Computed values

Within DFT-r2SCAN, LaCoC₂ (lanthanum cobalt carbide) (space group Amm2) is found to have a cell volume per atom of 13.6 Å3/atom.
skutterudite Sn3Ir2Se3 (space group R-3) (at 300 K) was studied in DFT-r2SCAN, where its κL equals 7.5 W/m-K, its isotopically pure lattice thermal conductivity equals 7.6 W/m-K, its lattice thermal conductivity κL for 100 nm grains equals 3.0 W/m-K, its lattice thermal diffusivity αL equals 4.4 mm²/s, its constant-volume heat capacity equals 1.72 MJ/(m³ K) and its Cv-weighted anharmonic phonon linewidth as % of frequency equals 0.48.